Compound, Symmetry, Method, Result
orthorhombic niobium tin carbide Nb4Sn2C, "Pbam, No. 55", r2SCAN, N(EF) including spin-orbit coupling 0.49 per eV per atom
tetragonal TiTa intermetallic, "P4/nmm, No. 129", r2SCAN, N(EF) including spin-orbit coupling 1.28 per eV per atom; spin-orbit-corrected cohesive energy E_coh 6.01 eV per atom
hexagonal scandium manganese tin germanide ScMn6Sn2Ge4, "P6/mmm, No. 191", r2SCAN, N(EF) including spin-orbit coupling 0.33 per eV per atom
VCu3Au12, P4/mmm, r2SCAN, N(EF) including spin-orbit coupling 0.43 per eV per atom
hexagonal Hf6RhSn2 intermetallic, "P-62m, No. 189", r2SCAN, N(EF) including spin-orbit coupling 0.63 per eV per atom
orthorhombic Sc4IrGa3 intermetallic, "Pmm2, No. 25", r2SCAN, N(EF) including spin-orbit coupling 0.63 per eV per atom
tetragonal HfZr9Al2 intermetallic, "P4/mmm, No. 123", r2SCAN, N(EF) including spin-orbit coupling 0.94 per eV per atom; spin-orbit-corrected cohesive energy E_coh 5.46 eV per atom
cubic NaCaTlSn intermetallic, "F-43m, No. 216", r2SCAN, N(EF) including spin-orbit coupling 0.03 per eV per atom
tetragonal lanthanum iridium tin germanide La2Ir4SnGe3, "P-4m2, No. 115", r2SCAN, N(EF) including spin-orbit coupling 0.45 per eV per atom
Pt3GaB, R32, r2SCAN, N(EF) including spin-orbit coupling 0.28 per eV per atom
tetragonal Ta5Mo4Co intermetallic, "P4/mmm, No. 123", r2SCAN, N(EF) including spin-orbit coupling 0.65 per eV per atom
orthorhombic tungsten telluride WTe2, "Pmn2_1, No. 31", r2SCAN+rVV10, N(EF) including spin-orbit coupling 0.12 per eV per atom
rhombohedral hafnium oxide Hf3O, "R32, No. 155", r2SCAN, N(EF) including spin-orbit coupling 0.31 per eV per atom; spin-orbit-corrected cohesive energy E_coh 6.68 eV per atom
PaNiBN, P4/nmm, r2SCAN, N(EF) including spin-orbit coupling 0.33 per eV per atom
NiIr5Ga4, P4/mmm, r2SCAN, N(EF) including spin-orbit coupling 0.33 per eV per atom
Ta2VRu, Fm-3m, r2SCAN, N(EF) including spin-orbit coupling 0.52 per eV per atom; spin-orbit-corrected cohesive energy E_coh 6.77 eV per atom
tetragonal Hf2ZrRh3 intermetallic, "P4/mmm, No. 123", r2SCAN, N(EF) including spin-orbit coupling 0.81 per eV per atom; spin-orbit-corrected cohesive energy E_coh 6.43 eV per atom
monoclinic calcium yttrium scandium telluride Ca2YScTe4, "P2/m, No. 10", r2SCAN+rVV10, N(EF) including spin-orbit coupling 0.49 per eV per atom
trigonal Y3Rh2Ir intermetallic, "P-3m1, No. 164", r2SCAN, N(EF) including spin-orbit coupling 0.41 per eV per atom; spin-orbit-corrected cohesive energy E_coh 5.73 eV per atom
CaPdPt2, R-3m, r2SCAN, N(EF) including spin-orbit coupling 0.59 per eV per atom
orthorhombic tungsten platinum silicide WPt2Si3, "Pmc2_1, No. 26", r2SCAN, N(EF) including spin-orbit coupling 0.17 per eV per atom; spin-orbit-corrected cohesive energy E_coh 5.83 eV per atom
WMoRh2, Pmm2, r2SCAN, N(EF) including spin-orbit coupling 0.71 per eV per atom
Mg2Pt5ZnSi2, P4/mbm, r2SCAN, N(EF) including spin-orbit coupling 0.39 per eV per atom; spin-orbit-corrected cohesive energy E_coh 4.66 eV per atom
hexagonal ErPdTl intermetallic, "P-62m, No. 189", r2SCAN, N(EF) including spin-orbit coupling 0.71 per eV per atom
tetragonal palladium copper telluride Pd9Cu2Te, "P4/mmm, No. 123", r2SCAN, N(EF) including spin-orbit coupling 1.02 per eV per atom
Y2MgTe3, R-3c, r2SCAN+rVV10, N(EF) including spin-orbit coupling 0.38 per eV per atom
tetragonal Mg2Pd9Au intermetallic, "P4/mmm, No. 123", r2SCAN, N(EF) including spin-orbit coupling 0.89 per eV per atom
trigonal Ir2PdZn6 intermetallic, "P-31m, No. 162", r2SCAN, N(EF) including spin-orbit coupling 0.28 per eV per atom
tetragonal ZnGa14Sn intermetallic, "P4/mmm, No. 123", r2SCAN, N(EF) including spin-orbit coupling 0.36 per eV per atom
HfFe4Al, F-43m, r2SCAN, N(EF) including spin-orbit coupling 0.70 per eV per atom; spin-orbit-corrected cohesive energy E_coh 4.87 eV per atom
NiIrSi, F-43m, r2SCAN, N(EF) including spin-orbit coupling 0.40 per eV per atom; spin-orbit-corrected cohesive energy E_coh 5.77 eV per atom
tetragonal HfMnCo2 intermetallic, "P4/mmm, No. 123", r2SCAN, N(EF) including spin-orbit coupling 0.19 per eV per atom; spin-orbit-corrected cohesive energy E_coh 4.96 eV per atom